Simulation summary

PdSO4 [C2/c]; DFT-r2SCAN; percent change of axes for 1 percent of volume (a): -0.48; percent change of axes for 1 percent of volume (b): 1.75; percent change of axes for 1 percent of volume (c): -0.15
MgCuO₂ [I4₁/amd]; DFT-r2SCAN; shear modulus: 87.5 GPa; Young's modulus: 221 GPa; Poisson ratio: 0.26; density: 5.12 g/cm³; hydrostatic bulk modulus: 139 GPa; universal anisotropy index: 0.94
Nb₂B [R-3m], same cell size and shape as Zr₂B; PBEsol+DMFT; largest lasting moment of a d shell in the paramagnet: 0.266 μB; largest instantaneous moment of a d shell: 1.831 μB; mass enhancement of the quasiparticles: 1.170
wurtz-stannite ZnCu₂SiS₄; rev-vdW-DF2 (remark: doubtful: it includes the strain energy of another functional's geometry); energy of formation: -0.64 eV/atom
Ge₂MoN₄ [P6₃]; DFT-r2SCAN; volume: 16.5 Å³/atom
HgCu₂GeSe₂S₂ [C2], F_{Se}, growth conditions most conducive to defect formation; r²SCAN with HSE06 band edges; formation energy with Fermi level at valence band top (charge +1): 0.46 eV; formation energy with Fermi level at valence band top (charge 0): 1.21 eV; formation energy with Fermi level at valence band top (charge -1): 2.18 eV
V5Cr4Au [P4/mmm]; DFT-r2SCAN; bulk modulus: 135 GPa
MgSbS2Cl [C2/m]; r²SCAN+rVV10; quadrupole coupling size (Cl): 8.87 MHz; highest NQR line (Cl): 4.79 MHz
Chevrel phase Mo₆CeS₈; DFT-r2SCAN; mean Bader basin volume (Ce): 20.5 Å³; mean Bader basin volume (Mo): 13.3 Å³; mean Bader basin volume (S): 22.4 Å³
C4H14Cl2N2Pd [P21/c]; r²SCAN+rVV10 shifted to the HSE06 gap; refractive index at long wavelengths: 1.70; electronic permittivity: 2.87; refractive index at 589 nm: 1.72; birefringence at long wavelengths: 0.083; birefringence at 589 nm: 0.092; Abbe number: 35
InLa₄SbS₉ [P4₁2₁2]; PBE+D3; energy of formation: -1.70 eV/atom
Al₂Fe₄WTi [I4₁/amd]; DFT-r2SCAN; density: 8.76 g/cm³; energy above competing phases: -1 meV/atom; cohesive energy: 5.05 eV/atom
Tl [P6₃/mmc]; DFT-r2SCAN; mean Bader charge (Tl): 0.00 e
Zn₂Cd₂S₃Se [Cmm2], uniaxially strained by +3.6% along [010]; DFT-r2SCAN; lowest optical phonon at the zone centre (negative if imaginary): 53.85 cm⁻¹; mean electronic relative permittivity: 5.771; long-wavelength refractive index (mean over directions): 2.402
amorphous In58Zn42 oxide; r²SCAN with HSE06's shift (remark: a learned potential made the glass); refractive index at 633 nm: 2.162
Te₄S [C2]; r²SCAN+rVV10; energy of formation: 0.01 eV/atom
PaCoPbO₅ [C2/c]; r²SCAN+U; volume: 15.8 Å³/atom
InSb2Te4 [R-3m]; r²SCAN+rVV10; theoretical band gap with spin-orbit coupling: 0.00 eV
Zr2WB6 [P6/mmm]; DFT-r2SCAN; states at the Fermi level per eV per atom of its element (Zr 4d): 0.42; states at the Fermi level per eV per atom of its element (W 5d): 0.90; states at the Fermi level per eV per atom of its element (B 2p): 0.091
MgHf2Co3 [P4/mmm]; DFT-r2SCAN (remark: metallic, and in good metals electrons carry most of the heat); bulk over shear modulus: 1.58; longitudinal sound speed: 4.54 km/s; transverse sound speed: 2.66 km/s; mean sound speed: 2.95 km/s; Debye temperature: 353 K; minimum lattice thermal conductivity: 0.89 W/(m K)
Pu₂LaTl₃Se₆ [C2/m]; r²SCAN+rVV10; sizes of spin moments (with spin-orbit coupling, Pu): 4.65 μB
In₂Te₃ [I4₁md]; r²SCAN + spin-orbit coupling; undoped Seebeck coefficient (900 K): -102 μV/K
La2Ga7Al [P-4m2]; DFT-r2SCAN; nearest neighbours (Ga–Ga): 2.48 Å; nearest neighbours (Ga–Al): 2.60 Å; nearest neighbours (La–Ga): 3.38 Å
La3Ag9Au2 [Immm]; DFT-r2SCAN; absorption of a small sphere in water (400 to 700 nm): 30 μm²/μm³; absorption of a small sphere in water (700 to 1350 nm): 5.3 μm²/μm³